First-principles data

TaPd5Au2 (space group I4/mmm, #139)
functional: r²SCAN
volume of the unit cell (Z = 2): 252.0 Å³

TiGe3C4 (space group R3m, #160)
functional: AM05
unit cell volume (hexagonal axes, 24 atoms): 296.0 Å³